r2SCAN+rVV10 with HSE06 band edges gives a substitutional Sb impurity at the Ge site (Sb_Ge) in K2GeAs2 (space group Ibam, no. 72) (at the chemical potential limit most favorable to the defect) a formation energy for EF in the middle of the band gap of 1.05 eV. r2SCAN with HSE06 band edges gives Ge on P's site in BaSi2P2 (space group P42mc) (in the growth that favours it most) a formation energy for EF in the middle of the band gap of 1.10 eV. r2SCAN with HSE06 band edges predicts that the O vacancy (V_O) in tetragonal ZrSrO3 (under growth conditions most conducive to the defect, on the 4a site at (0, 0, 0.25)) (remark: further charges may be stable; The perfect crystal gains by a distortion that a defect or a carrier set off in another calculation, so it is probably unstable at 0 K, and these numbers are for the undistorted form) has a formation energy for EF in the middle of the band gap of -1.73 eV. r2SCAN with HSE06 band edges gives a substitutional In impurity at the Al site (In_Al) in sapphire (Al2O3) (at the chemical potential limit most favorable to the defect) a formation energy for EF in the middle of the band gap of 1.56 eV.